Simulation summary

At the DFT-r2SCAN level, Co2AlSi3 in Pn-3m shows a unit cell volume of 155.9 Å³, a number of formula units Z of 2 and a volume per atom of 12.99 Å³.
According to r2SCAN+rVV10, Li<sub>2</sub>AgPuCl<sub>8</sub> in P-1 has a volume of the unit cell of 283.2 Å³ and a number of formula units Z of 1.
According to DFT-r2SCAN, V<sub>2</sub>CS in R-3m has a unit cell volume (hexagonal axes) of 138.6 Å³, a number of formula units Z of 3 and a volume per atom of 11.55 Å³.
At the OFR2 level, cotunnite-type strontium hydride shows a volume of the conventional unit cell of 173.4 Å³ and a number of formula units Z of 4.
At the DFT-r2SCAN level, Y<sub>2</sub>Pd<sub>3</sub>Cu<sub>2</sub> in C2/m shows a cell volume V of 250.5 Å³ and a number of atoms in the cell of 14.
According to SevenNet-l3i5+D3(BJ) (machine-learned potential), ordered Cd<sub>0.5</sub>Hg<sub>0.5</sub>Se<sub>0.5</sub>Te<sub>0.5</sub> in R3m has a cell volume V (hexagonal axes) of 769.0 Å³, a number of atoms in the cell of 24 and a volume per atom of 32.04 Å³.
At the DFT-r2SCAN level, Co<sub>7</sub>Ni in P-6m2 shows a unit cell volume (Z = 1) of 84.96 Å³.
At the DFT-PBEsol level, Ti<sub>3</sub>In in P4/mmm shows a volume of the unit cell of 70.93 Å³ and a number of atoms in the cell of 4.
At the PET-MAD-S 1.6 (machine-learned potential) level, AgCuIn4 in I422 shows a unit cell volume (12 atoms) of 251.8 Å³ and a volume per atom of 20.98 Å³.
According to SevenNet-0+D3(BJ) (machine-learned potential), KAlGeO4 in I-4 has a unit cell volume (Z = 2) of 226.0 Å³.
According to LAK, diopside (calcium magnesium metasilicate) in C2/c has a conventional cell volume (Z = 4) of 441.2 Å³ and a volume per atom of 11.03 Å³.
At the MACE-MPA-0 (machine-learned potential) level, Ce4Mn4SiGe3 in I4mm shows a unit cell volume of 466.4 Å³ and a number of atoms in the cell of 24.